Computed values

TiN in R3m by SCAN => near-Fermi-level density of states (DOS, window half-width ≈ 0.2 eV) 0.172 states/eV per atom, average Fermi velocity 2.751 10⁵ m/s, E − E_rocksalt 96.94 meV atom⁻¹
Hf-Pd-Ag-In compound HfPdAgIn in F-43m by vdW-DF-cx => near-Fermi-level density of states (DOS, window half-width ≈ 0.2 eV) 0.380 states/eV per atom, average Fermi velocity 5.549 10⁵ m/s
Ga3AlN3Sb in Pm by WC => near-Fermi-level density of states (DOS, window half-width ≈ 0.2 eV) 0.184 states/eV per atom
Y-Rh-Ga compound YRh2Ga2 in P4/nmm by HSE => near-Fermi-level density of states (DOS, window half-width ≈ 0.2 eV) 0.398 states/eV per atom
WTaMoRu in P4mm, on the lattice of TiTaMoRu by r²SCAN => near-Fermi-level density of states (DOS, window half-width ≈ 0.2 eV) 0.635 states/eV per atom, average Fermi velocity 3.747 10⁵ m/s, direction-averaged ωp 4.037 eV, unscreened plasma energy in the basal plane 4.281 eV, ħω_p,c 3.498 eV, ⟨ρλ⟩ (orientational average) 14.55 10⁻¹⁶ Ω m²
Ir2PtCuAl2 in C2 by HSE03+SOC => near-Fermi-level density of states (DOS, window half-width ≈ 0.2 eV) 0.421 states/eV per atom
Hf-Au-Al compound HfAuAl in P-62m, (10-10) surface, film thickness 17.5 Å by AM05 => near-Fermi-level density of states (DOS, window half-width ≈ 0.2 eV) 0.545 states/eV per atom
V-Cu compound VCu2 in Immm by optB88-vdW => near-Fermi-level density of states (DOS, window half-width ≈ 0.2 eV) 0.718 states/eV per atom, average Fermi velocity 2.702 10⁵ m/s
Hf-Nb-Al compound Hf2NbAl in P4/mmm by HSE => near-Fermi-level density of states (DOS, window half-width ≈ 0.2 eV) 0.885 states/eV per atom, average Fermi velocity 3.101 10⁵ m/s
Ti-Pd-Ni-Ga compound TiPdNiGa in F-43m by M06-SX => near-Fermi-level density of states (DOS, window half-width ≈ 0.2 eV) 0.425 states/eV per atom, average Fermi velocity 6.847 10⁵ m/s
tantalum molybdenum carbide (TaMoC2) in P-6m2 by GGA-PBEsol => near-Fermi-level density of states (DOS, window half-width ≈ 0.2 eV) 0.507 states/eV per atom, average Fermi velocity 3.678 10⁵ m/s, Voigt–Reuss–Hill shear modulus 191.3 GPa, Hill Young's modulus EH 482.9 GPa, elastic modulus C11 563.8 GPa, elastic modulus C12 223.8 GPa
Ca-Ag-Cu compound Ca2AgCu2 in C2/c, (100) surface, film thickness 14.2 Å by r²SCAN => near-Fermi-level density of states (DOS, window half-width ≈ 0.2 eV) 0.457 states/eV per atom
Fe2NiPd in Cmmm, on the lattice of Fe2PtPd by BLYP => near-Fermi-level density of states (DOS, window half-width ≈ 0.2 eV) 0.904 states/eV per atom, average Fermi velocity 3.465 10⁵ m/s, spin polarisation near the Fermi level -66.89 %, largest local magnetic moment (spin contribution) 2.947 Bohr magnetons
ytterbium aluminum germanide (YbAl2Ge2) in P-3m1, (0001) surface, film thickness 13.5 Å by r2SCAN+SOC (remark: doubtful) => near-Fermi-level density of states (DOS, window half-width ≈ 0.2 eV) 2.820 states/eV per atom
Sr-Ti-Sn compound SrTiSn3 in P6_3/mmc, (11-20) surface, film thickness 6.9 Å by r²SCAN => near-Fermi-level density of states (DOS, window half-width ≈ 0.2 eV) 0.827 states/eV per atom
osmium rhenium oxide (OsReO6), freestanding sheet by r²SCAN => near-Fermi-level density of states (DOS, window half-width ≈ 0.2 eV) 0.273 states/eV per atom, spin polarisation near the Fermi level 26.31 %, largest local magnetic moment (spin contribution) 0.677 Bohr magnetons